When the (100) surface of Cu5In (space group Cmmm) (7.6 Å film) is calculated with LDA (remark: doubtful: it includes the strain energy of another functional's geometry), the surface energy γ is 1.57 J/m^2.